Computed values

## AgScSe₂ (space group P3̄m1, No. 164)
PET-OMAD-S (machine-learned potential) results
lowest zone-center optical phonon frequency (negative if imaginary): 62.10 cm-1
mean coefficient of linear thermal expansion at T = 300 K: 22.06 ppm/°C
linear thermal expansion coefficient perpendicular to the c axis at 300 K: 19.75 ppm/°C
c-axis coefficient of thermal expansion (CTE) at 300 K: 26.68 ppm/°C
mode-averaged Grüneisen parameter at T = 300 K: 2.456
molar heat capacity at constant pressure and 300 K: 100.64 J/(mol K)

## SrO (space group P6₃/mmc, No. 194)
GGA-PBEsol results
lowest zone-center optical phonon frequency (negative if imaginary): 117.3 cm-1
mean coefficient of linear thermal expansion at T = 300 K: 13.84 ppm/°C
linear thermal expansion coefficient perpendicular to the c axis at 300 K: 14.05 ppm/°C
c-axis coefficient of thermal expansion (CTE) at 300 K: 13.44 ppm/°C
mode-averaged Grüneisen parameter at T = 300 K: 1.675
molar heat capacity at constant pressure and 300 K: 45.60 J/(mol K)
measured: SrO (Fm-3m): linear thermal expansion coefficient 13.9 10⁻⁶/K (293 to 1473 K), heat capacity 44.56 J/(mol K) (298 K); SrO (NaCl structure, Fm-3m): Grüneisen parameter 1.68 (from thermal data); SrO (cubic, Fm-3m): linear thermal expansion coefficient 13.95 10⁻⁶/K (298 to 1473 K), linear thermal expansion coefficient 13.53 10⁻⁶/K (298 to 1273 K)

## HfTiO4 (space group I41/amd)
r²SCAN results
lowest zone-center optical phonon frequency (negative if imaginary): 100.4 cm-1
mean coefficient of linear thermal expansion at T = 300 K: 3.698 ppm/°C
mode-averaged Grüneisen parameter at T = 300 K: 0.926
molar heat capacity at constant pressure and 300 K: 112.26 J/(mol K)
entropy at 298.15 K: 120.06 J/(mol K)

## GaV (space group Cmmm, No. 65)
r²SCAN results
lowest zone-center optical phonon frequency (negative if imaginary): 180.9 cm-1
mean coefficient of linear thermal expansion at T = 300 K: 9.841 ppm/°C
mode-averaged Grüneisen parameter at T = 300 K: 1.702
molar heat capacity at constant pressure and 300 K: 47.50 J/(mol K)
entropy at 298.15 K: 57.18 J/(mol K)

## KZnSb (space group P4/nmm)
PET-OMAD-S (machine-learned potential) results
lowest zone-center optical phonon frequency (negative if imaginary): 40.66 cm-1
mean coefficient of linear thermal expansion at T = 300 K: 30.56 ppm/°C
linear thermal expansion coefficient perpendicular to the c axis at 300 K: 13.63 ppm/°C
c-axis coefficient of thermal expansion (CTE) at 300 K: 64.42 ppm/°C
mode-averaged Grüneisen parameter at T = 300 K: 1.503
molar heat capacity at constant pressure and 300 K: 76.11 J/(mol K)

## BaAgP (space group P63/mmc)
r²SCAN results
lowest zone-center optical phonon frequency (negative if imaginary): 69.19 cm-1
mean coefficient of linear thermal expansion at T = 300 K: 14.81 ppm/°C
linear thermal expansion coefficient perpendicular to the c axis at 300 K: 14.05 ppm/°C
c-axis coefficient of thermal expansion (CTE) at 300 K: 16.33 ppm/°C
mode-averaged Grüneisen parameter at T = 300 K: 1.617
molar heat capacity at constant pressure and 300 K: 73.44 J/(mol K)

## NiIr₂ (space group Immm, No. 71)
PET-OMAD-S (machine-learned potential) results
lowest zone-center optical phonon frequency (negative if imaginary): 149.3 cm-1
mean coefficient of linear thermal expansion at T = 300 K: 6.068 ppm/°C
mode-averaged Grüneisen parameter at T = 300 K: 2.031
molar heat capacity at constant pressure and 300 K: 71.49 J/(mol K)
entropy at 298.15 K: 96.15 J/(mol K)

## ZrHf₃O (space group Pm3̄m, No. 221)
r²SCAN results
lowest zone-center optical phonon frequency (negative if imaginary): 116.6 cm-1
mean coefficient of linear thermal expansion at T = 300 K: 7.218 ppm/°C
mode-averaged Grüneisen parameter at T = 300 K: 1.464
molar heat capacity at constant pressure and 300 K: 117.40 J/(mol K)
entropy at 298.15 K: 171.50 J/(mol K)